Simulation summary

Q: What does B1WC give for TlInCl4Br2 [P1] (remark: doubtful: it includes the strain energy of another functional's geometry)?
A: The formation energy referenced to the Cm phases of TlCl2Br and InCl2Br is -0.141 meV/atom.